At the r²SCAN level, Ga$_{2}$Ba$_{2}$Se$_{5}$ (C2/c, No. 15) shows a net magnetic moment per formula unit of 0.00 μB.
According to PBE+U, Ta$_{2}$NiLi$_{2}$O$_{7}$ (Cmcm, No. 63) has a net magnetic moment per formula unit of 0.00 μB.
At the rMS-RPBEl level, CoRh$_{2}$Ru$_{2}$ (Immm, No. 71) (remark: another spin order may be lower) shows a net magnetic moment per formula unit of 1.47 μB.
According to r²SCAN, MgScB (P-3m1, No. 164) has a net magnetic moment per formula unit of 0.13 μB.
According to r2SCAN+D3(BJ)+SOC, VMgCaI$_{6}$ (P312, No. 149) (remark: another spin order may be lower) has a net magnetic moment per formula unit of 3.00 μB.
At the r2SCAN+rVV10 level, CsRbSnI6 (P-4n2) shows a net magnetic moment per formula unit of 0.00 μB.
At the r²SCAN level, BaSnSi3O9 (P-6c2) shows a net magnetic moment per formula unit of 0.00 μB.
At the r²SCAN level, Pd8In2Se (P4/mmm) shows a net magnetic moment per formula unit of 0.00 μB.
At the r²SCAN level, MoGa$_{2}$O$_{6}$ (P4$_{2}$/mnm, No. 136) shows a net magnetic moment per formula unit of 0.00 μB.
According to PBEsol0, CrNiF$_{6}$ (R-3, No. 148) has a net magnetic moment per formula unit of 0.00 μB.
At the r²SCAN level, IrBa$_{2}$N$_{2}$ (I4/mmm, No. 139) shows a net magnetic moment per formula unit of 0.66 μB.
At the GGA-PBEsol level, CdNiLa (Cmcm, No. 63) shows a net magnetic moment per formula unit of 0.00 μB.
According to GGA-PBEsol, Ni$_{2}$Pt$_{2}$Co$_{2}$RuMn (P4/mmm, No. 123) (remark: another spin order may be lower) has a net magnetic moment per formula unit of 8.80 μB.
At the vdW-DF-C09 level, rutile vanadium(IV) oxide (P4$_{2}$/mnm, No. 136) shows a net magnetic moment per formula unit of 1.00 μB.
According to GGA-PBEsol, Fe3NiB2 (Fmm2) has a net magnetic moment per formula unit of 5.83 μB.
At the r²SCAN level, In$_{2}$MgN$_{2}$ (R-3m, No. 166) shows a net magnetic moment per formula unit of 0.00 μB.
At the r2SCAN+rVV10 level, PdMnP (P4/nmm, No. 129) shows a net magnetic moment per formula unit of 4.00 μB.
According to TPSS, AgNi (P-6m2, No. 187) (remark: doubtful) has a net magnetic moment per formula unit of 0.28 μB.
According to HSE06+D3, Sr$_{2}$V$_{3}$O$_{18}$Se$_{5}$ (Pnma, No. 62) (remark: in its own antiferromagnetic order) has a net magnetic moment per formula unit of 0.00 μB.
At the r²SCAN level, Ta$_{2}$HfC$_{2}$ (R-3m, No. 166) shows a net magnetic moment per formula unit of 0.00 μB.
According to PBEsol+SOC, In$_{5}$FeY$_{3}$ (P-62m, No. 189) (remark: not the ground state) has a net magnetic moment per formula unit of 1.46 μB.
At the B3LYP level, CuAu-ordered GaInP$_{2}$ shows a net magnetic moment per formula unit of 0.00 μB.
According to r²SCAN, YbPo (Fm-3m, No. 225) has a net magnetic moment per formula unit of 0.00 μB.
At the GGA-PBEsol level, InNi$_{6}$Mn (P4/mmm, No. 123) shows a net magnetic moment per formula unit of 4.93 μB.
According to r²SCAN, PbAgLa (P6$_{3}$mc, No. 186) has a net magnetic moment per formula unit of 0.00 μB.
According to r²SCAN, tetragonal perovskite monostrontium ruthenate (I4/mcm, No. 140) has a net magnetic moment per formula unit of 2.00 μB.
According to r2SCAN+D4, C5H3NI2 (Fmm2) has a net magnetic moment per formula unit of 0.00 μB.
According to optB86b-vdW, MoNbTe$_{4}$ (P-6m2, No. 187) has a net magnetic moment per formula unit of 0.00 μB.
According to r²SCAN, LiHf3N4 (I4/mmm) has a net magnetic moment per formula unit of 0.00 μB.
At the r2SCAN+rVV10 level, SnPd$_{4}$Si (Pnma, No. 62) shows a net magnetic moment per formula unit of 0.00 μB.
At the r²SCAN level, WCr2PtP (P4/mmm) shows a net magnetic moment per formula unit of 0.00 μB.
At the HSEsol level, Sc2Al (P63/mmc) shows a net magnetic moment per formula unit of 0.59 μB.